Calculated properties

* MnFe15 (space group Pm-3m): PBEsol+DMFT largest screened d-shell local moment in the paramagnetic phase 2.817 μB, largest equal-time local magnetic moment of any d shell 3.207 μB
* (C12H14N2)Br2 (space group P-1): HSE06 hybrid DFT computed minimum direct energy gap 3.25 eV, computed band gap with SOC 3.14 eV
* RbKSiTeS2 (space group C2/m): r²SCAN + spin-orbit coupling valence-band spin-splitting energy 0.00 meV, valence-band spin-splitting coefficient α 0.00 eV Å, spin splitting of the conduction band 0.00 meV, k-linear conduction-band spin-splitting coefficient 0.00 eV Å
* rubidium potassium plutonium fluoride RbK2PuF6 (space group P21/c): r2SCAN meta-GGA E_f -3.40 eV per atom
* BaAg2SnSeS3 (space group P1): r²SCAN+rVV10 and r²SCAN (remark: signs depend on the cell's orientation) e21 -0.01 C/m2, e22 0.18 C/m2, e23 -0.04 C/m2, e24 0.05 C/m2, e25 0.03 C/m2, e26 -0.07 C/m2
* rubidium potassium lead phosphide RbKPb2P2 (space group P3m1): PET-MAD-S 1.6 (machine-learned potential) cell volume per atom 32.2 Å^3/atom
* Sm4N2S3 (space group C2/m): HSE06 hybrid DFT optical dielectric constant 5.76, refractive index 2.40, birefringence 0.075, reflectance in the transparent region below the gap 0.170, electronic part of the polarisability (αel) 30.1 Å³ per formula unit
* Fr2CdH4 (space group I4/mmm): SOGGA lowest q = 0 optical phonon frequency ν_opt (minus sign if imaginary) 23.58 1/cm, one-third of the trace of the high-frequency dielectric tensor 5.418, zero-frequency electronic refractive index (directional average) 2.328, ne − no -0.240
* URhIn intermetallic (space group P-62m): r2SCAN meta-GGA mean U Bader volume 21.8 Å³, mean Rh Bader volume 22.1 Å³, mean In Bader volume 20.0 Å³
* zinc manganese tin oxide ZnMnSnO4 (space group Imma): r²SCAN+U 3d-projected electron count per Zn site in the occupied bands 9.9, VBM-referenced center of mass of the occupied Zn 3d partial DOS -6.22 eV, 3d-projected electron count per Mn site in the occupied bands 5.2, VBM-referenced center of mass of the occupied Mn 3d partial DOS -2.79 eV, 5s-projected electron count per Sn site in the occupied bands 0.7, VBM-referenced center of mass of the occupied Sn 5s partial DOS -8.32 eV
* Mg4ZnIn3 (space group P4/mmm): r2SCAN meta-GGA plasma energy ħω_p 8.80 eV, RMS Fermi velocity 13.5 ×10⁵ m/s, ρλ 8.93 ×10⁻¹⁶ Ω m², ωp,min 8.18 eV, maximum Drude plasma frequency 9.10 eV, product of resistivity and electron mean free path along the most favourable axis 8.54 ×10⁻¹⁶ Ω m²
* Fe2Co intermetallic (space group P-3m1): DFT (PBEsol) degree of spin polarisation around EF -34.38 %, GH 106.3 GPa, Hill Young's modulus EH 273.9 GPa, c11 385.1 GPa, c12 148.2 GPa, c13 120.8 GPa
* Tm(OH)2Cl (space group Pnma), at 300 K: r²SCAN+rVV10 third- to second-order force ratio F3/F2 in percent at classical thermal displacements 17
* barium uranium telluride Ba2UTe4 (space group Pbam): r²SCAN+rVV10 E_hull 37 meV/atom, cohesive energy 4.54 eV per atom, density ρ 6.04 g/cm3, formation energy with SOC -1.613 eV per atom
* La4Sc intermetallic (space group I4/mmm): r2SCAN meta-GGA optical dielectric constant (real part, 633 nm) -11, imaginary dielectric function ε2(633 nm) 23
* molybdenum chromium carbide MoCrC (space group Pna21): r2SCAN meta-GGA compression modulus 214 GPa